r²SCAN gives AgCu4Pd in F-43m, cubic a plasma energy of 6.17 eV, a root-mean-square Fermi velocity of 6.43 ×10⁵ m/s and an electrical resistivity times electron MFP of 9.95 ×10⁻¹⁶ Ω m².
r²SCAN predicts that Sn2Rh in I4/mcm, tetragonal has an average Bader volume of Rh of 18.5 Å³ and an average Bader volume of Sn of 20.3 Å³.
r²SCAN predicts that Ru4Ta3 in Pnma, orthorhombic has a Ta 5d partial density of states at the Fermi level per eV per Ta atom of 0.36 and a Ru 4d partial density of states at the Fermi level per eV per Ru atom of 0.58.
r²SCAN predicts that a random alloy of FePt0.5Pd0.5 in P4/mmm has a mixing energy of -8.7 meV atom⁻¹, an Ω (regular solution model) of -0.069 eV per shared site, a total spin moment per atom of 1.78 μB/atom, a density of 12.4 g/cm³ and a (V − V_Vegard)/V_Vegard of 0.2 %.
r²SCAN with HSE06 band edges gives vanadium at the Sn position in pyrite-type tin dioxide in Pa-3, cubic (in the growth that favours it most) (remark: further charges may be stable) a defect formation energy of the 0 charge state for EF at the valence band edge of 0.78 eV and a defect formation energy of the -1 charge state for EF at the valence band edge of 4.11 eV.
r²SCAN+U gives CuTiF6 (copper(II) hexafluorotitanate) in P-1, triclinic a cell volume per atom of 12.7 Å³/atom.
r²SCAN shifted to the HSE06 gap + SOC gives PbTl3K3Br8 in R-3m, rhombohedral a threshold energy for direct absorption of 1 per micrometer of 3.91 eV, a calculated offset of the absorption onset above the band gap of 0.21 eV, a threshold energy for direct absorption of 10 per micrometer of 3.98 eV, an α_dir(589 nm) of 0.00 per μm and a theoretical maximum power conversion efficiency of a 0.5 μm thick solar cell from direct absorption of 0.1 %.
r²SCAN gives IrBa2O4 in P4/mmm, tetragonal an enthalpy of formation of -2.12 eV/atom.
rev-vdW-DF2 predicts that RhSb3S8 in R-3m, rhombohedral has a N(E) within ~0.4 eV of EF of 0.425 states/eV per atom.
r²SCAN predicts that TiP2 (titanium diphosphide) in Pnma, orthorhombic has a stiffness matrix element C44 of 62.5 GPa, a stiffness matrix element C55 of 110 GPa and a stiffness matrix element C66 of 107 GPa.
r²SCAN gives Ba3Li4As4 in Immm, orthorhombic (at 600 K) a κph ∥ a of 0.94 W m-1 K-1, a lattice thermal conductivity along [010] of 0.78 W m-1 K-1 and a LTC along the c-axis of 0.55 W m-1 K-1.
r²SCAN+rVV10 predicts that VRb2Te2S in P-1, triclinic has a calculated minimum direct band gap of 0.93 eV and a calculated band gap including spin-orbit coupling of 0.85 eV.